Calculated properties

* In₃AlN₄ (Cm): PBEsol conventional cell volume 225.9 Å³, number of formula units Z 2, volume per atom 14.12 Å³
* CaCdHf2O6 (P21/m): r²SCAN unit-cell volume (Z = 2) 251.4 Å³
* OsBeSi (Ama2): r²SCAN cell volume V (24 atoms) 271.7 Å³
* Rb₂CdGeSe₄ (I4̄): PET-MAD-S 1.6 (machine-learned potential) unit cell volume 516.9 Å³, number of formula units Z 2
* Sc₂GaN₃ (I4/mmm): LDA unit cell volume 125.3 Å³, number of formula units Z 2
* rutile (TiO₂): MACE-MPA-0 (machine-learned potential) unit cell volume (6 atoms) 64.08 Å³
* C₂H₈AtN (C2/m): r²SCAN+D4 unit cell volume 571.1 Å³, number of formula units Z 4
* Er₃Cr₄Ge₄ (Immm): PBE conventional cell volume 404.4 Å³, number of atoms in the cell 22, volume per atom 18.38 Å³